Calculated properties

## rhombohedral K1 La1 Te2 (R-3m)
r2SCAN+rVV10 results
density of states effective mass for electrons: 1.5 mₑ
effective density of states for electrons at T = 300 K: 4.4e+19 cm^-3
energy separation between the two lowest conduction bands: 0.89 eV
hole eff. mass: 0.81 mₑ
hole density-of-states effective mass: 1.4 mₑ
effective DOS Nv (T = 300 K): 4.3e+19 cm^-3

## trigonal Hf1 N2 Sn2 Zr3 (P3m1)
mBEEF results
E_f: -1.2 eV/atom